Task: estimate the r2SCAN result for DyIrSn [P-62m].
Answer: cell volume V 188.2 Å³ and number of atoms in the cell 9

Task: estimate the r2SCAN result for Sc7Hg4B12 [R-3m].
Answer: volume of the conventional unit cell (hexagonal axes, 69 atoms) 881.8 Å³

Q: What does PBEsol give for Mg4Sc3TiRh4Pt4 [P-42m]?
A: The volume of the conventional unit cell (16 atoms) is 248.8 Å³.

Q: What does PBE give for La5Ru2Sn [I4/mcm]?
A: The unit cell volume is 927.4 Å³ and the number of atoms in the cell is 32.

Q: What does rev-vdW-DF2 give for Ge2As2Te5 [P-3m1]?
A: The volume of the unit cell is 248.7 Å³ and the number of atoms in the cell is 9.

Task: estimate the vdW-DF3-opt2 result for AgSbTeS [Pnma].
Answer: volume of the conventional unit cell 441.3 Å³, number of atoms in the cell 16 and volume per atom 27.58 Å³

Task: estimate the MACE-MPA-0 (machine-learned potential) result for MgCuZn4O6 [P3m1].
Answer: cell volume V 147.3 Å³ and number of atoms in the cell 12

Q: What does PBEsol give for UPt4B [P6/mmm]?
A: The cell volume (Z = 2) is 189.9 Å³ and the volume per atom is 15.82 Å³.